DFT results

At the PBEsol level, Au2HgSnS2Te2 [Fmm2] shows a density of states within about 0.2 eV of the Fermi level of 0.172 states/eV per atom.
At the HSE06 level, NbRuRhCu intermetallic [Pmmm] shows a density of states within about 0.2 eV of the Fermi level of 0.657 states/eV per atom, a mean Fermi velocity of 3.790 10⁵ m/s, a shear modulus (Hill average) of 96.80 GPa, a Young's modulus (Hill average) of 256.7 GPa, a Poisson's ratio (Hill average) of 0.326 and a longitudinal speed of sound in a polycrystal of 5.901 km/s.
According to mBEEF, the (101) surface of Zr3Fe2Cu [P4/mmm] (8.9 Å film) has a density of states within about 0.2 eV of the Fermi level of 0.765 states/eV per atom.
At the PBEsol level, In2B2P3Sb [R3m] shows a density of states within about 0.2 eV of the Fermi level of 0.037 states/eV per atom.
At the PBEsol level, Ti2Ag intermetallic [I4/mmm] shows a density of states within about 0.2 eV of the Fermi level of 0.734 states/eV per atom and a mean Fermi velocity of 3.292 10⁵ m/s.
According to WC, Al3TiRh4 [P4/mmm] (on the lattice of Mg3TiRh4) has a density of states within about 0.2 eV of the Fermi level of 0.611 states/eV per atom.
At the MS-B86bl level, scandium nickel cobalt germanide (ScNiCoGe) [F-43m] (at 15 GPa) shows a density of states within about 0.2 eV of the Fermi level of 0.855 states/eV per atom and a mean Fermi velocity of 2.865 10⁵ m/s.
According to HISS, the (11-20) face of CoAu2AgIn intermetallic [P3m1] (slab thickness = 8.7 Å) has a density of states within about 0.2 eV of the Fermi level of 0.281 states/eV per atom, a spin polarisation near the Fermi level of 3.08 % and a largest spin moment on one atom of 1.995 μB.
At the PBEsol level, cadmium mercury telluride (Cd2HgTe3) [I4/mmm] shows a density of states within about 0.2 eV of the Fermi level of 0.480 states/eV per atom.
According to TPSS, Nb2Mn intermetallic [I4/mmm] has a density of states within about 0.2 eV of the Fermi level of 0.527 states/eV per atom and a mean Fermi velocity of 5.642 10⁵ m/s.
According to LDA (VWN), Pt2Si3 [P63/mmc] (+1% uniaxial strain along [11-20], other dimensions held) has a density of states within about 0.2 eV of the Fermi level of 0.309 states/eV per atom.
At the LDA level, rock salt zinc selenide shows a density of states within about 0.2 eV of the Fermi level of 0.348 states/eV per atom, a mean Fermi velocity of 5.235 10⁵ m/s and an energy relative to the zinc blende structure of 264.1 meV/atom.
According to r²SCAN, TiTaCr [Imma] has a density of states within about 0.2 eV of the Fermi level of 0.883 states/eV per atom, a shear modulus (Hill average) of 63.05 GPa, a Young's modulus (Hill average) of 170.5 GPa, a Poisson's ratio (Hill average) of 0.352, a longitudinal speed of sound in a polycrystal of 5.200 km/s and a transverse speed of sound in a polycrystal of 2.486 km/s.
According to rSCAN, TiMnPtTl intermetallic [F-43m] (remark: doubtful) has a density of states within about 0.2 eV of the Fermi level of 1.085 states/eV per atom, a mean Fermi velocity of 2.866 10⁵ m/s, a spin polarisation near the Fermi level of -58.94 % and a largest spin moment on one atom of 3.580 μB.
At the BLYP level, HfAg intermetallic [P4/nmm] (+1.5% shear, axes [100] and [001]) shows a density of states within about 0.2 eV of the Fermi level of 0.549 states/eV per atom, a mean Fermi velocity of 4.991 10⁵ m/s, an energy relative to the unstrained cell of 0.996 meV/atom and a shear stress of 1.043 GPa.
According to HSE06, the (110) face of TiPdNiSn intermetallic [F-43m] (slab thickness = 6.6 Å) has a density of states within about 0.2 eV of the Fermi level of 0.588 states/eV per atom.